As4 Fe2 Hf2 Pd2 Zr1 [Pm, No. 6] | r²SCAN | volume: 17.4 Å³ per atom